Within r2SCAN meta-GGA, Rb2CdSnTe4 [I-42m] is found to have a hole eff. mass (directional harmonic avg.) of 0.762 mₑ, a G$_{VRH}$ of 10.24 GPa, a modulus of elasticity (Hill average) of 25.66 GPa, an elastic stiffness c11 of 29.05 GPa and an elastic stiffness c12 of 10.39 GPa.